DFT results

[full matrix elements in PBEsol, on HSE06's bands] Cd₃BeS₄ [I4̄2m, tetragonal]: electron mobility from full matrix elements = 320 cm²/(V s), hole mobility from full matrix elements = 36 cm²/(V s)